Crystal	Space group	System	Functional	Remark	Result
PbAs₂O₆	P-31m	Si incorporated on the As sublattice	r2SCAN with HSE06 band edges	further charges may be stable	unpaired electron count at charge 0 1; unpaired electron count at charge -1 0.00
ScI₃ (scandium iodide)	R-3	Sc self-interstitial	r2SCAN+rVV10 with HSE06 band edges	further charges may be stable	unpaired electron count at charge +3 0.00; unpaired electron count at charge +2 1; unpaired electron count at charge +1 2; unpaired electron count at charge 0 3
olivine-type calcium thiosilicate	-	Cl incorporated on the S sublattice, Wyckoff position 8d at (0.17, 0.54, 0.27)	r2SCAN with HSE06 band edges	-	unpaired electron count at charge +1 0.00; unpaired electron count at charge 0 1; unpaired electron count at charge -1 0.00
fergusonite lanthanum niobate	C2/c	La self-interstitial	r2SCAN with HSE06 band edges	-	unpaired electron count at charge +3 0.00; unpaired electron count at charge +2 1; unpaired electron count at charge +1 0.00; unpaired electron count at charge 0 1; unpaired electron count at charge -1 0.00
Ca₂VO₄Cl	Pbcm	F incorporated on the O sublattice, 8e Wyckoff site, (x, y, z) = (0.21, 0.57, 0.03)	r2SCAN with HSE06 band edges	further charges may be stable	unpaired electron count at charge +1 0.00; unpaired electron count at charge 0 1
In3GaO6	Ia-3	Mg on Ga's site	r2SCAN with HSE06 band edges	further charges may be stable	unpaired electron count at charge 0 1; unpaired electron count at charge -1 0.00
ordered Mg₀.₅Zn₀.₅Se	Cm	Mg self-interstitial	r2SCAN+rVV10 with HSE06 band edges	further charges may be stable	unpaired electron count at charge +2 0.00; unpaired electron count at charge +1 1
Zn3Mo2O9	P21/m	interstitial O	r2SCAN with HSE06 band edges	-	unpaired electron count at charge 0 0.00; unpaired electron count at charge -1 1; unpaired electron count at charge -2 0.00
chalcopyrite silver indium telluride	-	In-on-Te antisite	r2SCAN+rVV10 with HSE06 band edges	-	unpaired electron count at charge +1 0.00; unpaired electron count at charge 0 1; unpaired electron count at charge -1 0.00
LaV3O9	P21/m	interstitial La	r2SCAN with HSE06 band edges	further charges may be stable	unpaired electron count at charge +3 0.00; unpaired electron count at charge +2 1; unpaired electron count at charge +1 2; unpaired electron count at charge 0 3
Ba₂SiSe₄	P2₁/m	Si self-interstitial	r2SCAN+rVV10 with HSE06 band edges	-	unpaired electron count at charge +4 0.00; unpaired electron count at charge +2 0.00; unpaired electron count at charge 0 0.00; unpaired electron count at charge -1 1; unpaired electron count at charge -2 0.00
YScO₃ (yttrium scandate)	P6₃cm	Sc self-interstitial	r2SCAN with HSE06 band edges	-	unpaired electron count at charge +3 0.00; unpaired electron count at charge +2 1
CuAu-ordered Ga₀.₅Al₀.₅N	P-4m2	C incorporated on the N sublattice	r2SCAN with HSE06 band edges	-	unpaired electron count at charge +1 2; unpaired electron count at charge 0 1; unpaired electron count at charge -1 0.00
BaSr₂O₃ (barium strontium oxide)	Immm	Li incorporated on the Sr sublattice	r2SCAN with HSE06 band edges	further charges may be stable	unpaired electron count at charge 0 1; unpaired electron count at charge -1 0.00
SrHfO₃ (strontium hafnate)	Pnma	O self-interstitial	r2SCAN with HSE06 band edges	further charges may be stable	unpaired electron count at charge +2 0.00; unpaired electron count at charge +1 1; unpaired electron count at charge 0 0.00; unpaired electron count at charge -2 0.00
ordered Ga₀.₅Al₀.₅Sb	P-4m2	Sb vacancy defect	r2SCAN+rVV10 with HSE06 band edges	-	unpaired electron count at charge +1 0.00; unpaired electron count at charge 0 1; unpaired electron count at charge -1 0.00; unpaired electron count at charge -2 1; unpaired electron count at charge -3 0.00